We ran DFT-PBEsol on cubic rhodium monotelluride in #221 (wavelength: 633, thickness: 10) and found that its minimum principal-axis plasma energy ħω_p,min is 7.10 eV, its reflectance at 633 nm is 50 %, its localized surface plasmon resonance quality factor −ε$_1$/ε$_2$ at 633 nm is 0.00, its color coordinate L* is 77, its CIELAB red–green component is 4 and its CIELAB yellow-blue coordinate b* is -10.

When tetragonal CdHg$_2$ in #139 (wavelength: 413, thickness: 10) is calculated with DFT (r2SCAN), the minimum principal-axis plasma energy ħω_p,min is 7.36 eV, the ratio of the second-largest to the largest principal plasma energy is 0.85, the reflectance at 413 nm is 70 %, the localized surface plasmon resonance quality factor −ε$_1$/ε$_2$ at 413 nm is 0.73, the color coordinate L* is 89 and the CIELAB red–green component is 1.

We ran DFT (r2SCAN) on orthorhombic GaHg$_2$Mg$_3$ in #51 and found that its minimum principal-axis plasma energy ħω_p,min is 7.85 eV.

We ran r2SCAN+rVV10 on trigonal Au$_2$K$_3$C$_6$ in #164 and found that its minimum principal-axis plasma energy ħω_p,min is 0.78 eV, its solar absorptivity of a planar surface is 66 %, its localized surface plasmon resonance quality factor −ε$_1$/ε$_2$ at 633 nm is 0.00 and its reflectance at 633 nm is 5 %.

When K3H2 in P-3m1 is calculated with DFT (r2SCAN), the minimum principal-axis plasma energy ħω_p,min is 0.14 eV, the solar absorptivity of a planar surface is 66 %, the localized surface plasmon resonance quality factor −ε$_1$/ε$_2$ at 633 nm is 0.00, the reflectance at 633 nm is 13 % and the daylight transmittance at a film thickness of 10 nm is 71 %.

When orthorhombic CdPd$_2$Ca$_2$ in #71 (wavelength: 633, thickness: 10) is calculated with DFT-PBE, the minimum principal-axis plasma energy ħω_p,min is 4.43 eV, the reflectance at 633 nm is 54 %, the localized surface plasmon resonance quality factor −ε$_1$/ε$_2$ at 633 nm is 0.40, the color coordinate L* is 77, the CIELAB red–green component is 1 and the CIELAB yellow-blue coordinate b* is 7.

When rhombohedral Ca$_2$P in #166 is calculated with r2SCAN+rVV10, the minimum principal-axis plasma energy ħω_p,min is 1.64 eV, the solar absorptivity of a planar surface is 73 %, the localized surface plasmon resonance quality factor −ε$_1$/ε$_2$ at 633 nm is 0.00 and the reflectance at 633 nm is 23 %.

When cubic OsTcZr$_2$ in #225 (wavelength: 633, thickness: 10) is calculated with DFT (r2SCAN), the minimum principal-axis plasma energy ħω_p,min is 6.46 eV, the reflectance at 633 nm is 47 %, the localized surface plasmon resonance quality factor −ε$_1$/ε$_2$ at 633 nm is 0.00, the color coordinate L* is 78, the CIELAB red–green component is -3 and the CIELAB yellow-blue coordinate b* is -4.

We ran DFT (r2SCAN) on cubic Cu$_2$LiSi in #225 and found that its minimum principal-axis plasma energy ħω_p,min is 7.76 eV, its solar absorptivity of a planar surface is 30 %, its localized surface plasmon resonance quality factor −ε$_1$/ε$_2$ at 250 nm is 0.45, its reflectance at 250 nm is 47 %, its daylight transmittance at a film thickness of 10 nm is 71 % and its reflectance difference between polarizations at 250 nm is 0 points.

We ran DFT-PBEsol on monoclinic Sb$_5$Te$_4$ in #12 (wavelength: 633, thickness: 10) and found that its minimum principal-axis plasma energy ħω_p,min is 1.86 eV, its ratio of the second-largest to the largest principal plasma energy is 0.37, its reflectance at 633 nm is 79 %, its localized surface plasmon resonance quality factor −ε$_1$/ε$_2$ at 633 nm is 0.91, its color coordinate L* is 91 and its CIELAB red–green component is 0.00.

When NaTiTaS4 in P2/m (wavelength: 633, thickness: 10) is calculated with DFT-PBEsol, the minimum principal-axis plasma energy ħω_p,min is 0.99 eV, the reflectance at 633 nm is 41 %, the localized surface plasmon resonance quality factor −ε$_1$/ε$_2$ at 633 nm is 0.00, the color coordinate L* is 61, the CIELAB red–green component is 10 and the CIELAB yellow-blue coordinate b* is 21.

When tetragonal Ta$_2$N$_3$ in #115 (wavelength: 633, thickness: 10) is calculated with DFT-PBEsol, the minimum principal-axis plasma energy ħω_p,min is 2.12 eV, the optical transmission window width above the lowest-energy plasmon is 0.02 eV, the reflectance at 633 nm is 32 %, the localized surface plasmon resonance quality factor −ε$_1$/ε$_2$ at 633 nm is 0.00, the color coordinate L* is 65 and the CIELAB red–green component is -1.

When cubic AlReNb$_2$ in #225 (wavelength: 633, thickness: 10) is calculated with DFT-PBEsol, the minimum principal-axis plasma energy ħω_p,min is 4.65 eV, the reflectance at 633 nm is 52 %, the localized surface plasmon resonance quality factor −ε$_1$/ε$_2$ at 633 nm is 0.00, the color coordinate L* is 76, the CIELAB red–green component is 3 and the CIELAB yellow-blue coordinate b* is -7.

When K2Cu3S3 in P-62m is calculated with r2SCAN+rVV10, the minimum principal-axis plasma energy ħω_p,min is 0.12 eV, the solar absorptivity of a planar surface is 64 %, the localized surface plasmon resonance quality factor −ε$_1$/ε$_2$ at 633 nm is 0.00 and the reflectance at 633 nm is 5 %.

When Cu3Te2 in P4mm is calculated with DFT (r2SCAN), the minimum principal-axis plasma energy ħω_p,min is 2.86 eV, the solar absorptivity of a planar surface is 55 %, the daylight transmittance at a film thickness of 200 nm is 3 %, the reflectance at 633 nm is 22 %, the localized surface plasmon resonance quality factor −ε$_1$/ε$_2$ at 633 nm is 0.00 and the reflectance difference between polarizations at 633 nm is 14 points.

We ran DFT-PBEsol on SrPd2Ga2 in I4/mmm (wavelength: 633, thickness: 10) and found that its minimum principal-axis plasma energy ħω_p,min is 5.46 eV, its ratio of the second-largest to the largest principal plasma energy is 1, its reflectance at 633 nm is 74 %, its localized surface plasmon resonance quality factor −ε$_1$/ε$_2$ at 633 nm is 1.42, its color coordinate L* is 84 and its CIELAB red–green component is 2.

We ran DFT (r2SCAN) on GaSb2O6 in P42/mnm and found that its minimum principal-axis plasma energy ħω_p,min is 2.95 eV, its solar absorptivity of a planar surface is 71 %, its localized surface plasmon resonance quality factor −ε$_1$/ε$_2$ at 633 nm is 0.00, its reflectance at 633 nm is 3 %, its daylight transmittance at a film thickness of 10 nm is 95 % and its reflectance difference between polarizations at 633 nm is 2 points.

We ran DFT (r2SCAN) on orthorhombic Al$_6$Au$_2$Pd in #71 and found that its minimum principal-axis plasma energy ħω_p,min is 7.63 eV, its solar absorptivity of a planar surface is 23 %, its localized surface plasmon resonance quality factor −ε$_1$/ε$_2$ at 633 nm is 4.48, its reflectance at 633 nm is 88 %, its daylight transmittance at a film thickness of 10 nm is 73 % and its reflectance difference between polarizations at 633 nm is 0 points.

When orthorhombic Pt$_4$Pd$_3$Ir$_3$H$_2$ in #25 (wavelength: 633, thickness: 10) is calculated with DFT-PBEsol, the minimum principal-axis plasma energy ħω_p,min is 3.65 eV, the reflectance at 633 nm is 78 %, the localized surface plasmon resonance quality factor −ε$_1$/ε$_2$ at 633 nm is 1.08, the color coordinate L* is 89, the CIELAB red–green component is 0.00 and the CIELAB yellow-blue coordinate b* is 3.

When CsY4Se5 in P-6m2 is calculated with r2SCAN+rVV10, the minimum principal-axis plasma energy ħω_p,min is 0.39 eV, the solar absorptivity of a planar surface is 56 %, the localized surface plasmon resonance quality factor −ε$_1$/ε$_2$ at 633 nm is 0.47, the reflectance at 633 nm is 44 %, the daylight transmittance at a film thickness of 200 nm is 2 % and the reflectance difference between polarizations at 633 nm is 3 points.

When trigonal Li$_3$F$_2$ in #164 (wavelength: 633, thickness: 10) is calculated with DFT-PBE, the minimum principal-axis plasma energy ħω_p,min is 0.27 eV, the optical transmission window width above the lowest-energy plasmon is 6.82 eV, the reflectance at 633 nm is 65 %, the localized surface plasmon resonance quality factor −ε$_1$/ε$_2$ at 633 nm is 6.11, the color coordinate L* is 84 and the CIELAB red–green component is 0.00.

When cubic thallium monotelluride in #221 is calculated with r2SCAN+rVV10, the minimum principal-axis plasma energy ħω_p,min is 6.08 eV, the solar absorptivity of a planar surface is 30 %, the localized surface plasmon resonance quality factor −ε$_1$/ε$_2$ at 532 nm is 0.00, the reflectance at 532 nm is 9 % and the daylight transmittance at a film thickness of 10 nm is 87 %.

When orthorhombic Li$_3$Au$_3$GeBi$_2$ in #44 is calculated with DFT (r2SCAN), the minimum principal-axis plasma energy ħω_p,min is 3.90 eV, the solar absorptivity of a planar surface is 35 %, the localized surface plasmon resonance quality factor −ε$_1$/ε$_2$ at 633 nm is 1.27, the reflectance at 633 nm is 71 %, the daylight transmittance at a film thickness of 10 nm is 53 % and the reflectance difference between polarizations at 633 nm is 4 points.

We ran r2SCAN+rVV10 on rhombohedral Li$_8$OF$_3$ in #166 and found that its minimum principal-axis plasma energy ħω_p,min is 1.38 eV, its solar absorptivity of a planar surface is 34 %, its localized surface plasmon resonance quality factor −ε$_1$/ε$_2$ at 633 nm is 8.56 and its reflectance at 633 nm is 65 %.